Simulation summary

formula	space group	theory	mean atomic volume [Å^3/atom]
Pt3In2	Pnma	DFT (r2SCAN)	18.5
CsLaS$_2$	P6$_3$/mmc, #194	hybrid DFT (HSE06)	32.7
CrO$_6$ReSr$_2$	Fm$\bar{3}$m, #225	r²SCAN+U	11.9
CaSe$_2$Sn	R$\bar{3}$m, #166	BEEF-vdW	28.4